Calculated properties

RPA on RPBE's orbitals, for r²SCAN's lowest face gives ThCu<sub>2</sub>Si<sub>2</sub> in No. 139 a surface energy in the random phase approximation of 1.49 J/m^2.